[r2SCAN] 4H-SiC (space group P63mc), S on C's site next to Sc on Si's site: relative energy of the most stable configuration found at 3.15 Å separation (q = +1, closest pair set to zero) = 0.35 eV, relative energy of the most stable configuration found at 3.61 Å separation (q = +1, closest pair set to zero) = 0.74 eV, relative energy of the most stable configuration found at 4.4 Å separation (q = +1, closest pair set to zero) = 0.90 eV
[r2SCAN] bixbyite indium oxide, hafnium–silicon defect pair (Hf_In–Si_In): relative energy of the most stable configuration found at 5.08 Å separation (q = +2, closest pair set to zero) = 0.24 eV, relative energy of the most stable configuration found at 5.13 Å separation (q = +2, closest pair set to zero) = 0.23 eV